Calculated properties

DFT (r2SCAN) run on Li3PmTb2Se6 [No. 12] finished: CBM effective mass = 0.44 mₑ
DFT (PBEsol) run on BaLa2O4 [No. 63], +1.5% uniaxial strain along [100], other dimensions held finished: CBM effective mass = 0.78 mₑ
r2SCAN+U run on Co2P2O7 [No. 2] finished: CBM effective mass = 29.00 mₑ
r2SCAN+rVV10 run on C14H17N3O3 [No. 2] finished: CBM effective mass = 4.40 mₑ
r2SCAN+U run on ZnCo2SbO6 [No. 1] finished: CBM effective mass = 4.10 mₑ
r2SCAN-L run on Rb4I7Cl [No. 38] finished: CBM effective mass = 1.09 mₑ
HISS+SOC run on Pb4Sb6S13 [No. 1], at 0.5 GPa finished: CBM effective mass = 0.34 mₑ
r2SCAN+rVV10 run on LiB2N2H11 [No. 14] finished: CBM effective mass = 1.40 mₑ
r2SCAN+U run on Mn2O(PO4) [No. 15] finished: CBM effective mass = 5.80 mₑ
r2SCAN+U run on MnTiMoO6 [P42nm] finished: CBM effective mass = 1.30 mₑ
DFT (r2SCAN) run on β-MoSi2 [P6222] finished: CBM effective mass = 0.45 mₑ
AM05 run on Li2LaScTe4 [No. 10] (remark: doubtful) finished: CBM effective mass = 0.42 mₑ
vdW-DF-cx run on MgZn5S4Te2 [R3] finished: CBM effective mass = 0.19 mₑ
hybrid DFT (HSE06) run on VCoP [No. 62] finished: CBM effective mass = 1.20 mₑ
r2SCAN+rVV10 run on Ba4SiSb4 [No. 137] finished: CBM effective mass = 0.59 mₑ
DFT (r2SCAN) run on LaBi2O4I [No. 123] finished: CBM effective mass = 0.25 mₑ